At the r2SCAN+rVV10 level, trigonal HfSe6SnZr (space group P312, no. 149) shows a cell volume (Z = 1) of 235.0 Å³ and a volume per atom of 26.11 Å³. At the HSEsol level, tetragonal GeTe4Zn2 (space group I-4, no. 82) shows a volume of the unit cell of 407.7 Å³ and a number of formula units Z of 2. According to BLYP, CsBrF2 (space group P63/mmc) (remark: doubtful: it relaxed to a cell whose proportions differ from the given one's by over 8%) has a conventional cell volume of 269.8 Å³ and a number of formula units Z of 2. According to DFT (PBE), trigonal As4In4Sr (space group P-3m1, no. 164) has a unit cell volume (Z = 1) of 266.3 Å³ and a volume per atom of 29.59 Å³. According to DFT (PBEsol), tetragonal AuFe6Pt (space group P4/mmm, no. 123) has a volume of the unit cell of 100.9 Å³, a number of atoms in the cell of 8 and a volume per atom of 12.61 Å³. According to r2SCAN+rVV10, orthorhombic RbCaBr3 (rubidium calcium bromide) (space group Pnma, no. 62) has a unit cell volume of 682.8 Å³ and a number of atoms in the cell of 20. According to DFT-LDA, tetragonal Ga2SbSe4 (space group I4/m, no. 87) has a unit cell volume (Z = 2) of 342.2 Å³. At the r2SCAN+rVV10 level, trigonal PdPt2Te6 (space group P-31m, no. 162) shows a unit-cell volume (Z = 1) of 223.6 Å³. According to SevenNet-l3i5 (machine-learned potential), hexagonal CaCu3Si2 (space group P6/mmm, no. 191) has a cell volume of 92.11 Å³ and a number of formula units Z of 1. At the SOGGA11 level, Ga3Al2As4Sb (space group Imm2) shows a conventional cell volume (20 atoms) of 480.0 Å³ and a volume per atom of 24.00 Å³. At the r2SCAN meta-GGA level, tetragonal AtBrFr (space group I4/mmm, no. 139) shows a unit-cell volume of 651.6 Å³ and a number of atoms in the cell of 12. According to r2SCAN+rVV10, YAlTe3 (space group Cmc21) has a volume of the unit cell (20 atoms) of 685.2 Å³.